Task: estimate the r²SCAN result for SnO2–ZnO glass (77 mol% SnO2, 23 mol% ZnO) (remark: a learned potential made the glass).
Answer: low-frequency dielectric constant 14.7

Task: estimate the r²SCAN result for (Ga2O3)0.887(HfO2)0.113 glass (remark: a learned potential made the glass).
Answer: low-frequency dielectric constant 11.623

Q: What does r²SCAN give for Si41H29N25C5 glass (1.886 g/cm3) (remark: a learned potential made the glass)?
A: The low-frequency dielectric constant is 6.747.